DFT results

## MgAg3In3 intermetallic, (0001) film, roughly 11 angstroms thick, using the ordered phase's crystallographic axes, outermost indium atoms replaced by thallium
HSE12+SOC results
computed band gap: 0.00 eV

## orthorhombic GdScO3
r2SCAN results
largest sphere-integrated spin magnetic moment: 6.85 μ_B
stabilization energy of the best altermagnetic state over the best competing magnetic state: -0.5 meV per magnetic atom

## K4CdV5O15Cl in P4
HSE06 results
ε_inf: 3.13
index of refraction (n): 1.77
birefringence: 0.178
normal-incidence reflectance below the band gap: 0.077
electronic polarizability: 43.7 Å³ per formula unit

## Ta3Co4Be7Si in Fm-3m
r2SCAN results
remark: the magnetic order is undecided
maximum local magnetic moment: 0.40 μ_B
saturation magnetization: 0.00 T
magnitude of the spin polarization at the Fermi level: 0.00 %
energy by which FM order is favored over the best competing order: -1 meV per magnetic atom

## NbRuPd intermetallic in No. 12
r2SCAN results
free-carrier plasma frequency: 4.44 eV
Fermi velocity v_F (rms): 4.69 ×10⁵ m/s
electrical resistivity times electron MFP: 12.8 ×10⁻¹⁶ Ω m²
plasma frequency along the direction where it is lowest: 3.53 eV
ω_p,max: 5.54 eV
product of resistivity and electron mean free path along the most favourable axis: 8.12 ×10⁻¹⁶ Ω m²

## Zr5IrZn4 intermetallic in No. 123
r2SCAN results
absorption cross section per unit volume of a small sphere in water from 400 to 700 nm: 15 μm²/μm³
absorption cross section per unit volume of a small sphere in water from 700 to 1350 nm: 4.6 μm²/μm³

## Sc4AgGa2In intermetallic in No. 166, pressure: 8 GPa
r2SCAN results
N(E) within ~0.2 eV of E_F: 0.717 states/eV per atom

## Sr2CuWO6 in I4/m
r2SCAN results
vibrational free energy at 50 K: 58 meV/atom
vibrational free energy at 100 K: 56 meV/atom
vibrational free energy at 200 K: 44 meV/atom
vibrational free energy at 298 K: 23 meV/atom
vibrational free energy at 600 K: -76 meV/atom
vibrational free energy at 1000 K: -265 meV/atom

## titanium tin oxide (TiSn9O20) in No. 12
r2SCAN results
first moment of the normalized titanium partial phonon density of states: 288 1/cm
first moment of the normalized tin partial phonon density of states: 213 1/cm
first moment of the normalized oxygen partial phonon density of states: 467 1/cm

## stannite-type CuZn2InSe4, electrons
r2SCAN + spin-orbit coupling results
remark: The undoped crystal's own electrons and holes change the coefficient by 10 μV/K or more up to 10¹⁸ per cm³ at 900 K, and the second set's often at heavier doping and lower temperature too. Those values hang on the gap, and on giving electrons and holes the same relaxation time. r2SCAN usually makes a gap too narrow. HSE06 gives these bands a gap of 1.37 eV
Seebeck coefficient at 600 K and a carrier concentration of 1e+18 cm⁻³: -285 μV K⁻¹
Seebeck coefficient at 600 K and a carrier concentration of 1e+19 cm⁻³: -121 μV K⁻¹

## rock-salt HfC
r2SCAN results
ε_1 at 633 nm: 3.1
imaginary part of the dielectric constant at a wavelength of 633 nm: 15

## Zn4Se3Te in No. 25, shear strain of +5.4% between the [100] and [001] directions
r2SCAN+rVV10 results
lowest q = 0 optical phonon frequency ν_opt (minus sign if imaginary): 52.21 1/cm

## Pb3Bi(PO4)3 in No. 9, r²SCAN-relaxed geometry
PBE0 results
computed smallest direct band-gap energy E_g,dir: 5.84 eV

## Ti3NbMo intermetallic in No. 12
r2SCAN results
ρλ along the worst axis: 23.4 ×10⁻¹⁶ Ω m²

## magnesium copper fluoride (MgCuF4) in No. 14, constrained to the MgAgF4 lattice
SevenNet-l3i5 (machine-learned potential) results
lowest q = 0 optical phonon frequency ν_opt (minus sign if imaginary): 72.82 1/cm

## MgNiRh14 in P4/mmm
r2SCAN results
saturation magnetization: 0.15 T
P(E_F): 4 %

## Ga8Te5S3 in No. 156, Se substituting for S (Se_S) (site 2 of 3), 1/9 substitution
r2SCAN+rVV10 results
computed largest E_g near the Fermi energy: 0.444 eV
computed gap between the highest occupied and lowest unoccupied levels: 0.444 eV

## hafnium tungsten oxide (HfWO4) in No. 12, (20-1) slab
r2SCAN results
surface ionization energy: 4.80 eV

## YAlSiTe in No. 156
r2SCAN+rVV10 results
magnetization M: 0.00 Bohr magnetons per atom

## 2H-AlN, B substituting for Al next to the N self-interstitial (B_Al–N_i)
HSE06 results
total spin moment for q = +3: 0 μ_B
total spin moment for q = +2: 1 μ_B
total spin moment for q = 0: 1 μ_B
total spin moment for q = -1: 0 μ_B

## calcium niobium oxide (Ca4Nb2O9) in No. 176
LC-ωPBE results
computed smallest valence-to-conduction band gap at the same k-point: 11.46 eV

## manganese copper gallium nitride (Mn4Cu2Ga2N) in No. 123
r2SCAN results
elastic modulus c11: 182 GPa
elastic modulus c12: 53.1 GPa
elastic modulus c13: 72.2 GPa
elastic modulus c33: 154 GPa
elastic modulus c44: 62.0 GPa
elastic modulus c66: 63.4 GPa

## C26H36N4O8Zn in No. 2
r2SCAN+rVV10 results
modulus of rigidity: 6.2 GPa
tensile modulus: 16.3 GPa
Poisson's ratio: 0.31
mass density: 1.54 g/cm3
B: 10.7 GPa
universal elastic anisotropy index: 6.8

## Ti2Ni5Pt intermetallic in No. 55
r2SCAN results
formation energy: -0.55 eV/atom

## BiMgIO6 in P312
r2SCAN results
highest phonon frequency ω_max: 746 1/cm
highest zone-centre LO frequency: 741 1/cm
average phonon wavenumber: 371 1/cm
Debye characteristic temperature from the first moment of the phonon spectrum: 712 K
zero-point energy (ZPE): 69.0 meV/atom

## BaSrSTe in No. 160
rSCAN results
average electron effective mass: 0.41 m₀

## beta-ThCl4, Ta substituting for Th (Ta_Th)
r2SCAN+rVV10 with HSE06 band edges results
number of unpaired electrons in the +1 charge state: 0.00
number of unpaired electrons in the 0 charge state: 1
number of unpaired electrons in the -1 charge state: 2

## Ba3GeS5 in No. 62, holes
HSE06 + spin-orbit coupling results
Seebeck coefficient at 900 K and a carrier concentration of 1e+18 cm⁻³: 755 μV K⁻¹
Seebeck coefficient at 900 K and a carrier concentration of 1e+19 cm⁻³: 556 μV K⁻¹
Seebeck coefficient at 900 K and a carrier concentration of 1e+20 cm⁻³: 358 μV K⁻¹
Seebeck coefficient at 900 K and a carrier concentration of 1e+21 cm⁻³: 164 μV K⁻¹

## rhodium monotelluride (10-10) on a hafnium disulfide (0001) substrate
r2SCAN+rVV10 results
remark: this method failed a lab check: work of separation
work of interfacial separation: 0.26 J m⁻²

## HfTi2Zn3 intermetallic in No. 123, (101) slab, film 12.0 angstroms in thickness
r2SCAN+SOC results
electron work function: 3.89 eV

## RaYbF5 in C2/c
r2SCAN shifted to the HSE06 gap results
long-wavelength refractive index: 1.49
ε_inf: 2.22
optical constant n at 589 nm: 1.49
static electronic birefringence: 0.011
birefringence at a wavelength of 589 nm: 0.011
Abbe number V_d: 150

## CoGeTe in Pbca
r2SCAN shifted to the HSE06 gap results
n_a(589 nm): 4.76
refractive index along the b axis at 589 nm: 5.15
refractive index at 589 nm for light polarized along c: 5.57